Computed values

Formula & Symmetry & Case & Theory & Remark & Result & measured \\
\hline
P-4m2 HgCdTe2(001) [zincblende (100)] on Pm-3m SrZrO3(100) & - & - & r²SCAN+rVV10 with HSE06 band edges & - & valence offset (film less substrate) 1.58 eV; conduction offset (film less substrate) -2.84 eV & - \\
Rb2NpO3 & Cmc2_1, orthorhombic & - & r²SCAN & - & net moment 0.50 μB per atom & - \\
Fr2NaHoCl6 & Fm-3m, cubic & - & r²SCAN+rVV10 & 4f levels left out & energy above hull 0.0 meV/atom; density 4.62 g/cm³; formation energy with spin-orbit coupling -2.522 eV/atom & - \\
YAuTe2 & Cm & - & r²SCAN+rVV10 & - & energy above hull 58 meV/atom; cohesive energy 4.31 eV/atom; density 7.75 g/cm³; formation energy with spin-orbit coupling -1.010 eV/atom & - \\
RbCo2ScCl8 & C2/m, monoclinic & - & r²SCAN+U+rVV10 & - & volume 26.9 Å³ per atom & - \\
Bi2O3 & P2_1/c, monoclinic & - & r²SCAN & - & bulk over shear modulus 1.43; longitudinal sound speed 2.80 km/s; transverse sound speed 1.68 km/s; mean sound speed 1.86 km/s; Debye temperature 216 K; minimum lattice thermal conductivity 0.52 W/(m K) & Bi2O3 (α, P21/c): Debye temperature = 316 K \\
TiTaN & P3m1, trigonal & - & r²SCAN & - & unscreened plasma energy of free electrons 3.37 eV; least unscreened plasma energy over polarisations 3.13 eV; lowest plasmon 11.31 eV; sunlight absorbed by an opaque piece 45 %; daylight through a 10 nm film 22 %; width of hyperbolic range 0.00 eV & - \\
Li5PaS5 & C2/m, monoclinic & - & r²SCAN & - & energy of formation -1.61 eV per atom & - \\
HfScRh2Cu2Si4 & C222 & - & r²SCAN & - & mean distance from Hf to its 16 nearest neighbours 3.046 Å & - \\
ZrTiGe2Sb2 & P4mm & - & r²SCAN & - & plasma frequency 4.07 eV; rms Fermi velocity 5.91 ×10⁵ m/s; resistivity times mean free path 18.6 ×10⁻¹⁶ Ω m²; lowest plasma frequency 2.28 eV; highest plasma frequency 4.72 eV; resistivity times mean free path along best axis 14.0 ×10⁻¹⁶ Ω m² & - \\
HfCuSiAs & P4/nmm, tetragonal & - & r²SCAN & - & volume 15.8 Å³ per atom & - \\
LiYTe2 & R-3m, rhombohedral & - & LMBJ & - & computed smallest direct gap 2.324 eV & - \\
KLaO2 & P6_3/mmc, hexagonal & - & r²SCAN & - & energy above hull 9 meV/atom; cohesive energy 5.47 eV/atom; density 4.67 g/cm³ & KLaO2 (α-NaFeO2 type, R-3m): density = 4.72 g/cm³ (X-ray density) \\
BaBiF7 & Pa-3, cubic & - & r²SCAN & - & electrons per atom (filled shells, Ba 5p) 6.0; band centre from the valence band top (filled shells, Ba 5p) -8.27 eV; electrons per atom (filled shells, Bi 6s) 1.0; band centre from the valence band top (filled shells, Bi 6s) -7.88 eV; electrons per atom (filled shells, Bi 6p) 0.8; band centre from the valence band top (filled shells, Bi 6p) -3.47 eV & - \\
HfCoPdZn & F-43m, cubic & - & r²SCAN & - & wavelength (dip in reflectance) 400 nm; reflectance (dip in reflectance) 37 % & - \\
TaVAl & Amm2, orthorhombic & - & r²SCAN & - & plasma frequency 1.47 eV; rms Fermi velocity 1.40 ×10⁵ m/s; resistivity times mean free path 34.6 ×10⁻¹⁶ Ω m²; lowest plasma frequency 0.96 eV; highest plasma frequency 1.84 eV; resistivity times mean free path along best axis 23.0 ×10⁻¹⁶ Ω m² & - \\
Na5VO5 & Pbcm, orthorhombic & - & r²SCAN shifted to the HSE06 gap & - & refractive index at long wavelengths 1.73; electronic permittivity 2.99; refractive index at 589 nm 1.78; birefringence at long wavelengths 0.017; birefringence at 589 nm 0.022; Abbe number 20 & - \\
MgV6O15 & P1, triclinic & - & HSE & - & computed band gap 0.00 eV & - \\
Fe3GaAl2 & P4/mmm, tetragonal & - & r²SCAN & doubtful: it relaxed to a cell whose proportions differ from the given one's by over 8% & density of states within about 0.2 eV of the Fermi level 0.807 states/eV per atom; spin polarisation near the Fermi level -53.31 %; elastic constant C11 35.59 GPa; elastic constant C12 254.7 GPa; elastic constant C13 62.28 GPa; elastic constant C33 210.9 GPa & - \\
Ag2MgSnS4 & I-4, tetragonal & manganese atom occupying a tin lattice site & r²SCAN with HSE06 band edges & further charges may be stable & unpaired electrons (charge +1) 2; unpaired electrons (charge 0) 3; unpaired electrons (charge -1) 4; unpaired electrons (charge -2) 5 & - \\
CaNiAlSi2 & I-4m2 & - & r²SCAN & - & nearest neighbours (Si–Si) 2.39 Å; nearest neighbours (Al–Si) 2.43 Å; nearest neighbours (Ni–Si) 2.43 Å; nearest neighbours (Ca–Si) 3.06 Å & - \\
Ca4Bi2O & I4/mmm, tetragonal & - & HSE06 with spin–orbit coupling & - & undoped Seebeck coefficient (600 K) 23 μV/K; undoped Seebeck coefficient (900 K) 40 μV/K & - \\
NdH2I & R-3m, rhombohedral & - & r²SCAN+rVV10 & - & electron density of states mass 3.9 m_e; effective density of conduction states at 300 K 1.9e+20 per cm³; distance to the next conduction band 0.37 eV; hole mass 0.41 m_e; hole density of states mass 0.65 m_e; effective density of valence states at 300 K 1.3e+19 per cm³ & - \\
Y2TiMoCSi2 & Cm, monoclinic & - & HSE & - & volume 17.7 Å³ per atom & - \\
B27 TiSi & - & -0.8% biaxial strain in the (100) plane & SCAN & - & density of states within about 0.2 eV of the Fermi level 0.273 states/eV per atom; energy relative to the unstrained cell 2.314 meV/atom; mean in-plane stress, positive in tension -2.692 GPa & - \\
ZnNiO2 & R-3m, rhombohedral & - & r²SCAN+U shifted to the HSE06 gap & - & refractive index at 589 nm (across c) 2.17; refractive index at 589 nm (along c) 2.19 & - \\
ZnMn2O4 & I41/amd & - & optB86b-vdW & - & computed band gap 0.77 eV & band gap = 1.7 eV (spinel, p-type) \\
WSeS & P-3m1 & holes & HSE06 with spin–orbit coupling & - & Seebeck coefficient at 600 K (doping 1e+18 per cm³) 539 μV/K; Seebeck coefficient at 600 K (doping 1e+19 per cm³) 342 μV/K; Seebeck coefficient at 600 K (doping 1e+20 per cm³) 159 μV/K; Seebeck coefficient at 600 K (doping 1e+21 per cm³) 63 μV/K & - \\
InGaPSb(100) slab & Pmm2, orthorhombic & 10.5 Å film & r²SCAN & - & mean distance to the nearest neighbour 2.513 Å; distance between the film's outermost nuclei 9.326 Å; shortest distance between two atoms 2.334 Å & - \\
SrGa2S4 & I422, tetragonal & at 600 K & r²SCAN & - & lattice thermal conductivity (a) 0.95 W/(m K); lattice thermal conductivity (b) 0.95 W/(m K); lattice thermal conductivity (c) 3.4 W/(m K) & - \\
MgYRh4 & F-43m, cubic & - & r²SCAN & - & resistivity at 300 K 30.2 μΩ cm & - \\
L12 FePd3(110) slab & - & FePd termination above 2 Pd & r²SCAN & - & work function 4.38 eV & - \\